First-principles data

Compound  Space group  Functional  Net spin moment (with spin-orbit coupling) [μB per formula unit]
intermetallic HfIrGa  P-62m, No. 189  r2SCAN  0.05
manganostibite (Mn7SbO8(AsO4))  -  r2SCAN+U  5.00